crystal  space group  method  result
Ag2CdSnS4  Pm  GAM  volume of the unit cell 216.4 Å³; number of atoms in the cell 8
TaAl₅  Amm2  DFT-LDA  unit-cell volume (Z = 2) 189.9 Å³